First-principles data

PbSe₆Sn₄Zn [C2/m, monoclinic] / PBEsol / volume of the conventional unit cell (Z = 2): 611.1 Å³ / volume per atom: 25.46 Å³
VCo3Ga2 [Cmmm] / r²SCAN / volume of the conventional unit cell (12 atoms): 140.7 Å³
orthorhombic O₅TiY₂ / r²SCAN+rVV10 / unit cell volume (Z = 4): 410.6 Å³ / volume per atom: 12.83 Å³
Zn3S2Se [Imm2] / PET-MAD-S 1.6+D3(BJ) (machine-learned potential) / conventional cell volume: 243.0 Å³ / number of atoms in the cell: 12 / volume per atom: 20.25 Å³
MgIr2In [Fm-3m] / TM / unit-cell volume (16 atoms): 249.4 Å³
BaN₈O₄Sr₃W₄ [P1, triclinic] / r²SCANh / volume of the unit cell: 267.8 Å³ / number of formula units Z: 1
vacancy-ordered double perovskite Cl₆Rb₂Ti / PBEsol / cell volume V (Z = 4): 967.2 Å³
Mg2PdO4 [Cm] / r²SCAN / cell volume: 610.4 Å³ / number of formula units Z: 8
RbSe₂Yb [P6₃/mmc, hexagonal] / r²SCAN / unit cell volume (8 atoms): 236.3 Å³
AlInS₃Se₃Zn₃ [P1, triclinic] / PBEsol / unit cell volume: 249.1 Å³ / number of atoms in the cell: 11 / volume per atom: 22.65 Å³
rhombohedral F₃Ti / optB88-vdW / unit cell volume (hexagonal axes): 343.0 Å³ / number of atoms in the cell: 24 / volume per atom: 14.29 Å³
C₄Hf₃N₂Zr₃ [P321, trigonal] / PET-MAD-S 1.6 (machine-learned potential) / unit cell volume: 149.6 Å³ / number of atoms in the cell: 12
Ge₄HfV₄W₂Zr [I4mm, tetragonal] / HSE06 / unit cell volume (24 atoms): 367.4 Å³
NbSi₂Ta₂Zr [Cm, monoclinic] / r²SCAN+SOC / unit cell volume: 201.5 Å³ / number of atoms in the cell: 12
AlAu₂InPd₈ [P-1, triclinic] / SG4 / conventional cell volume: 182.3 Å³ / number of formula units Z: 1
BiIO [Pnma, orthorhombic] / r²SCAN+rVV10 / volume of the unit cell (Z = 4): 305.4 Å³ / volume per atom: 25.45 Å³
NbO-type MoN / PBEsol / unit-cell volume (Z = 3): 67.47 Å³
zinc-blende GeSn / LDA / volume of the conventional unit cell: 222.5 Å³ / number of atoms in the cell: 8
defect chalcopyrite CdIn₂Se₄ / PBE / unit-cell volume: 425.2 Å³ / number of atoms in the cell: 14
alpha-GeSe [Pnma, orthorhombic] / rev-vdW-DF2 / volume of the conventional unit cell: 187.1 Å³ / number of atoms in the cell: 8 / volume per atom: 23.39 Å³
K₃Sb₃Sc₂ [C2/m, monoclinic] / r²SCAN / volume of the conventional unit cell (16 atoms): 533.9 Å³
Ni₃PtZn₄ [R3, rhombohedral] / PET-OMat-S (machine-learned potential) / volume of the conventional unit cell (hexagonal axes, Z = 3): 316.6 Å³
MgAgP [P4/nmm] / PBEsol / conventional cell volume (Z = 2): 103.6 Å³
Mn2SbN [P-6m2] / SevenNet-0 (machine-learned potential) (remark: not the ground state) / unit cell volume: 57.30 Å³ / number of atoms in the cell: 4 / volume per atom: 14.32 Å³
scheelite-type GeO₄Zr / PBE / unit cell volume: 258.0 Å³ / number of formula units Z: 4
Pd4CuNiIn6 [I4/mmm] / HSEsol / cell volume V (Z = 2): 393.9 Å³ / volume per atom: 16.41 Å³
orthorhombic S₂Si / HSE06+D3 / unit cell volume (12 atoms): 313.4 Å³
O₄SrTc [I4₁/a, tetragonal] / PBE / unit-cell volume (Z = 4): 364.3 Å³ / volume per atom: 15.18 Å³
B₂CaH₁₀N₂ [C2, monoclinic] / r²SCAN+rVV10 / unit cell volume: 239.4 Å³ / number of atoms in the cell: 30
HfN₄Nb₂Ta [P-6m2, hexagonal] / PBE / volume of the unit cell: 88.42 Å³ / number of atoms in the cell: 8 / volume per atom: 11.05 Å³
HfMoV₄ [F-43m, cubic] / HSE06 / volume of the conventional unit cell (Z = 4): 356.7 Å³
CsPN2 [Fd-3m] / PET-OMat-S (machine-learned potential) / unit cell volume: 454.1 Å³ / number of atoms in the cell: 32 / volume per atom: 14.19 Å³